Computed values

| formula | space group | method | result |
|---|---|---|---|
| Fe$_{11}$O$_{16}$ | P2/m | r2SCAN+U | unit-cell volume 302.1 Å³; number of formula units Z 1 |
| MgBe$_8$P$_6$ | P2$_1$/m | r²SCAN | unit-cell volume (30 atoms) 408.9 Å³ |
| Sc3Au3SnGe2 | P3m1 | SCAN | unit-cell volume 184.6 Å³; number of atoms in the cell 9 |
| tetragonal NbRu | - | GGA-PBE | unit-cell volume (2 atoms) 32.25 Å³ |
| NbZnCu$_4$ | F$\bar{4}$3m | MS1 | unit-cell volume 308.3 Å³; number of formula units Z 4 |
| CrMn$_2$Ni$_5$ | I4/mmm | MEAM (force field) | unit-cell volume 182.6 Å³; number of atoms in the cell 16 |
| CdSc$_4$Sb$_4$Se | R3m | GGA-PBEsol | unit-cell volume (hexagonal axes, 30 atoms) 1002 Å³ |
| Sc2Ag2AlIn | Pm | r²SCAN | unit-cell volume (6 atoms) 119.1 Å³; volume per atom 19.85 Å³ |
| LiNbO3-type ZnTiO3 | R3c | r²SCAN | unit-cell volume (hexagonal axes, 30 atoms) 307.5 Å³; volume per atom 10.25 Å³ |
| Sr2CuFeO3S | P4/nmm | r²SCAN | unit-cell volume (16 atoms) 236.6 Å³; volume per atom 14.79 Å³ |
| Ba$_2$CuNiGe$_6$ | Amm2 | GGA-PBEsol | unit-cell volume (Z = 2) 401.3 Å³ |
| TaW$_2$ | P6$_3$/mmc | r²SCAN | unit-cell volume (12 atoms) 207.9 Å³ |
| RbLaS2 | R3m | PET-MAD-S 1.6 (machine-learned potential) | unit-cell volume (hexagonal axes, Z = 3) 371.9 Å³; volume per atom 30.99 Å³ |
| Ta$_4$NbV$_3$Fe$_4$ | P2/m | HSE | unit-cell volume (12 atoms) 167.9 Å³ |
| Cd$_2$ZnSeTe$_2$ | I$\bar{4}$m2 | PET-OMat-S (machine-learned potential) | unit-cell volume 382.3 Å³; number of formula units Z 2 |
| Ag(SO$_2$)(AsF$_6$) | P2$_1$/c | r²SCAN | unit-cell volume (Z = 4) 633.2 Å³ |
| Sc$_3$C$_2$ | P$\bar{3}$m1 | HSE | unit-cell volume (5 atoms) 83.54 Å³ |
| SrLaO$_2$Br | Cmcm | r²SCAN | unit-cell volume (20 atoms) 457.4 Å³ |
| Mn$_4$O$_7$F | Pc | r2SCAN+U | unit-cell volume 230.4 Å³; number of atoms in the cell 24; volume per atom 9.600 Å³ |
| NdMg$_4$Ga$_2$ | Cmmm | r²SCAN | unit-cell volume 311.5 Å³; number of atoms in the cell 14 |
| AlPb$_2$TaO$_6$ | Pmm2 | GGA-PBEsol | unit-cell volume 121.5 Å³; number of atoms in the cell 10 |
| VRuCoGa | P4mm | HSE | unit-cell volume (Z = 1) 51.81 Å³; volume per atom 12.95 Å³ |
| LiPbSb | P4/nmm | r²SCAN | unit-cell volume (Z = 2) 155.7 Å³ |
| Na$_4$Mg$_4$Pb$_3$ | Immm | r²SCAN | unit-cell volume (22 atoms) 559.7 Å³ |
| SrIr2As2 | I4/mmm | PET-OMat-S (machine-learned potential) | unit-cell volume (10 atoms) 205.3 Å³; volume per atom 20.53 Å³ |
| Si2STeSe2 | Cm | HSE06+D3 | unit-cell volume 379.1 Å³; number of formula units Z 2 |
| AuCuGa$_2$Te$_4$ | I$\bar{4}$2m | r2SCAN+SOC | unit-cell volume (16 atoms) 458.6 Å³ |
| TlAlTe2 | P21/c | r2SCAN+rVV10 | unit-cell volume 532.3 Å³; number of formula units Z 4 |
| In$_4$BAs$_3$Sb$_2$ | R3m | PET-OMat-S (machine-learned potential) | unit-cell volume (hexagonal axes) 860.5 Å³; number of atoms in the cell 30; volume per atom 28.68 Å³ |
| WTiC$_2$ | P3m1 | PET-OMat-S (machine-learned potential) | unit-cell volume (12 atoms) 142.1 Å³; volume per atom 11.84 Å³ |
| omega-titanium | - | spline MEAM (force field) | unit-cell volume (3 atoms) 51.72 Å³; volume per atom 17.24 Å³ |
| Y$_3$NiHfN$_5$ | P2$_1$/c | r²SCAN | unit-cell volume (40 atoms) 506.0 Å³; volume per atom 12.65 Å³ |